DFT results

Formula; Symmetry; Case; Method; Result
triclinic Bi3 O12 Sb1 W2; P1; positive charge carriers (holes); r2SCAN + spin-orbit coupling; "thermoelectric power at 300 K and a carrier density of 1e+18 cm⁻³ 666 uV/K; thermoelectric power at 300 K and a carrier density of 1e+19 cm⁻³ 468 uV/K; thermoelectric power at 300 K and a carrier density of 1e+20 cm⁻³ 271 uV/K; thermoelectric power at 300 K and a carrier density of 1e+21 cm⁻³ 86 uV/K"
Ru3Co5; Cmmm; -; DFT (PBEsol); "electronic DOS in a window of about ±0.2 eV centered on the Fermi energy 1.491 states/eV per atom; DOS spin polarization near EF 4.46 %; largest on-site spin moment 1.125 μB"
triclinic C₁₂H₇ClFN₃; P-1; -; r2SCAN+rVV10; "stiffness matrix element C11 22.4 GPa; stiffness matrix element C12 9.0 GPa; stiffness matrix element C13 7.9 GPa; stiffness matrix element C22 14.4 GPa; stiffness matrix element C23 9.0 GPa; stiffness matrix element C33 41.5 GPa"
hexagonal Ba3 O9 Rh2 W1; P6₃/mmc; -; r2SCAN meta-GGA; electron effective mass 2.20 m_e